Calculated properties

ZrGeTe4 in Cmc21 was studied in r2SCAN+rVV10, where its effective electron mass in the a direction equals 0.33 m₀, its electron effective mass along the c axis equals 0.43 m₀ and its electron effective mass along [010] equals 0.50 m₀.
Sr2V2O4(SeO3)3 in P21/c was studied in r2SCAN, where its electron effective mass along the c axis equals 9.6 m₀ and its electron effective mass along [010] equals 12 m₀.
K4SrP2S8 in Ibam was studied in r2SCAN+rVV10, where its electron effective mass along the c axis equals 1.8 m₀, its electron effective mass along [010] equals 3.0 m₀ and its effective electron mass in the a direction equals 5.1 m₀.
Within r2SCAN+rVV10, Cs2LiPuI6 in C2/m is found to have an electron effective mass along [010] of 11 m₀.
Na4P2Se6 in C2/m was studied in r2SCAN+rVV10, where its electron effective mass along [010] equals 0.40 m₀, its conduction-band effective mass at 8° from [101] equals 0.49 m₀ and its conduction-band effective mass at 2° from [10−1] equals 1.6 m₀.
Within r2SCAN+rVV10, RbTlCdSe2 in C2/m is found to have an electron effective mass along the c axis of 0.35 m₀, an electron effective mass along [010] of 0.44 m₀ and an electron effective mass perpendicular to the bc plane of 20 m₀.
Within r2SCAN+U, KTiF4 in Pnma is found to have an electron effective mass along the c axis of 15 m₀ and an electron effective mass along [010] of 32 m₀.
Within r2SCAN+U, NaCr(CO3)(SO4) in P21 is found to have an electron effective mass along [010] of 1.1 m₀.